Simulation summary

With r²SCAN, we obtain for Sr3Pt2O6 (C2/c) a Sr root mean square displacement (1D RMSD) at 298 K of 0.081 angstrom, a Pt root mean square displacement (1D RMSD) at 298 K of 0.063 angstrom and an O root mean square displacement (1D RMSD) at 298 K of 0.085 angstrom.